According to r2SCAN, Lu2CBi [P63/mmc] has an atomic volume of 21 Å^3/atom.

At the r2SCAN level, PrRh2Si2 [I4/mmm] shows a resistivity–mean free path product along the worst axis of 18.0 ×10⁻¹⁶ Ω m².

According to LDA, SrPd3Ga [P4/nmm] (remark: doubtful: it includes the strain energy of another functional's geometry) has a heat of formation of -0.6 eV atom⁻¹.

According to r2SCAN, Ni2PtCu2Ga2 [C2/m] has a G of 56.5 GPa, an E of 153 GPa, a Poisson's ratio of 0.36, a mass density of 11 g/cm³, a bulk modulus under hydrostatic loading of 177 GPa and an A^U of 1.1.

At the r²SCAN+rVV10 level, LiInNpBr6 [P-31c] shows a distance to the convex hull of 107 meV/atom, a cohesive energy of 3.46 eV atom⁻¹, a mass density of 4.68 g/cm³ and a heat of formation with spin-orbit effects included of -1.446 eV atom⁻¹.

At the PBEsol level, YGaF6 [Fm-3m] (+2% biaxial strain in the (001) plane) shows a static εr of 7.

At the rev-vdW-DF2 level, Ga2BN2Sb [P3m1] (on the lattice of Al2BN2Sb) shows a near-Fermi-level density of states (DOS, window half-width ≈ 0.4 eV) of 0.113 states/eV per atom.

According to r2SCAN, PtAsS [Pca21] has an average Bader volume of Pt of 18.8 Å³, an average Bader volume of As of 16.6 Å³ and an average Bader volume of S of 18.5 Å³.

At the r2SCAN level, V4ZnC2S [P-6m2] shows a Zn-site Vzz of -6.78 ×10²¹ V/m², an EFG asymmetry (Zn) of 0.00, a Zn quadrupolar coupling constant CQ (absolute value) of 20.0 MHz, a highest Zn NQR frequency of 6.00 MHz, a C-site Vzz of 0.38 ×10²¹ V/m² and an EFG asymmetry (C) of 0.00.

At the r²SCAN+rVV10 level, Fr2K3H5 [C2/m] shows a Fr-site Vzz of -5.14 ×10²¹ V/m² and an EFG asymmetry (Fr) of 0.51.

According to r2SCAN, CoMn2S4 [C2/m] has a Co local moment of -2.18 Bohr magnetons and a Mn local moment of 3.63 Bohr magnetons.

At the r2SCAN level, CsCl-type LaHg [Pm-3m] shows a plasma energy ħω_p of 4.81 eV, an RMS Fermi velocity of 4.92 ×10⁵ m/s, a bulk resistivity × electron mean free path of 12.0 ×10⁻¹⁶ Ω m² and a charge-current spin polarization Pj of -11 %.

At the r2SCAN level, Sr2Au4ZnGa3 [P-4m2] shows a Sr-site Vzz of 0.85 ×10²¹ V/m², an EFG asymmetry (Sr) of 0.86, a Sr quadrupolar coupling constant CQ (absolute value) of 6.28 MHz, a highest Sr NQR frequency of 0.981 MHz, a Zn-site Vzz of 2.63 ×10²¹ V/m² and an EFG asymmetry (Zn) of 0.00.

According to r2SCAN, Pd3PtGe [C2/m] has a density of states at the Fermi level with spin-orbit coupling of 0.47 per eV per atom.

According to PBEsol, SrCaIrRh3 [R3m] (+2% biaxial strain in the (11-20) plane) has a near-Fermi-level density of states (DOS, window half-width ≈ 0.2 eV) of 1.113 states/eV per atom, a strain energy per atom of 10.15 meV/atom and an avg. in-plane stress (+ = tension) of 4.283 GPa.

At the r2SCAN level, Ag2IrF6 [C2/m] (remark: has imaginary modes; may be too low, without LO-TO splitting) shows a highest phonon frequency ω_max of 586 cm-1.

At the r2SCAN level, NbMn2Ga5 [P4/mmm] shows a magnetization M of 0.8 Bohr magnetons per atom.

At the r2SCAN level, YHf2Zn6 [P6/mmm] shows a density of states at the Fermi level with spin-orbit coupling of 0.45 per eV per atom and a cohesive energy including spin-orbit coupling of 3.07 eV atom⁻¹.

According to r2SCAN, Sc6CN2 [C2/m] has a ħω_p (intraband, unscreened) of 2.87 eV, a minimum Drude plasma frequency over polarization directions of 1.45 eV, a lowest plasmon frequency of 12.51 eV, a solar absorptance of an opaque sample of 56 %, a T_lum (film thickness 10 nm) of 50 % and a spectral width of the indefinite-permittivity range of 0.01 eV.

At the r2SCAN level, Na2Zn(SeO4)2·2H2O [P-1] shows an effective mass of holes in a direction inclined at 16° to [1−1−1] of 1.9 m_0, a mh* (19° from b*) of 4.2 m_0 and an effective mass of holes in a direction inclined at 14° to [101] of 8.8 m_0.

According to r²SCAN + SOC, conduction-band electrons in gallium monoarsenide [P42/mnm] (remark: The undoped crystal's own electrons and holes change the coefficient by 10 μV/K or more up to 10¹⁸ per cm³ at 900 K, and the second set's often at heavier doping and lower temperature too. Those values hang on the gap, and on giving electrons and holes the same relaxation time. r2SCAN usually makes a gap too narrow. HSE06 gives these bands a gap of 1.24 eV) has a peak τ-scaled power factor σS²/τ at 300 K under the constraint abs(S) ≥ 100 μV K⁻¹ of 4.5 ×10¹⁰ W/(m K² s) and a peak τ-scaled power factor σS²/τ at 600 K under the constraint abs(S) ≥ 100 μV K⁻¹ of 16 ×10¹⁰ W/(m K² s).

At the r2SCAN level, TaRuB [Pbam] shows a resistivity–mean free path product along the worst axis of 55.2 ×10⁻¹⁶ Ω m².

According to MS1, TiCo2In [Fm-3m] (remark: doubtful) has a magnetization M of 0.4 Bohr magnetons per atom.

According to r2SCAN, BaCaMg17 [R3m] has an average Bader volume of Ba of 31.6 Å³, an average Bader volume of Ca of 18.8 Å³ and an average Bader volume of Mg of 23.9 Å³.

At the r²SCAN+DMFT at 600 K with a fixed double counting, paramagnetic level, Ti2Nb7WSe16 [P-6m2] (double counting: fixed, bands: r2scan, kelvin: 600) shows a DMFT spectral gap in the paramagnetic state of 0.0 eV, a largest dynamically screened local magnetic moment along a single axis in the paramagnetic phase (DMFT) of 0.81 Bohr magnetons and a largest instantaneous local magnetic moment along one axis from DMFT of 1.67 Bohr magnetons.

At the r2SCAN level, LiNb2VRh4Sb3Te [P-42m] shows an atomic volume of 19 Å^3/atom.

According to r²SCAN+rVV10 with HSE06 band edges, Ag vacancy in Ag3VSe3S [R3m] (in the growth that favours it most) has a ΔHf (EF = E_VBM + Eg/2) of -0.03 eV.

According to r²SCAN+U, Tl2SrNpF8 [Pmmm] has a Np 5f PDOS per atom integrated over occupied states of 3.6, an occupied Np 5f band centre relative to the VBM of -1.00 eV, a F 2p PDOS per atom integrated over occupied states of 5.6 and an occupied F 2p band centre relative to the VBM of -3.36 eV.

According to r²SCAN+rVV10, C9H10CuN6O [P-1] has a theoretical minimum vertical gap between the valence and conduction bands of 1.75 eV.

At the HSE06 level, Ca3MoN4 [Pnma] shows a theoretical band-gap energy of 2.9 eV.

At the r2SCAN level, MgZrZnGa [Pmmm] shows a 4d-projected local density of states at the Fermi level per eV per zirconium atom of 0.99, a 3d-projected local density of states at the Fermi level per eV per zinc atom of 0.010, a 4s-projected local density of states at the Fermi level per eV per gallium atom of 0.004 and a 4p-projected local density of states at the Fermi level per eV per gallium atom of 0.15.

At the PBEsol level, RuPtAgAl [F-43m] shows a frequency of the lowest Γ-point optical mode (negative values denote imaginary frequencies) of 137.4 cm-1.